Computed values

## monoclinic Hg₆PbMgSe₈ [No. 6], with the lattice vectors of CdPbHg₆Se₈
PBEsol results
median energy of the optical transitions: 3.116 eV

## orthorhombic AlSnF₅ [No. 71]
HSE06+BSE results
median energy of the optical transitions: 6.997 eV

## Ag2HgSnS3Se [Cm]
r2SCAN results
median energy of the optical transitions: 3.817 eV

## chalcopyrite MgSiAs₂, +0.75% shear deformation between [100] and [001]
TASK results
median energy of the optical transitions: 5.468 eV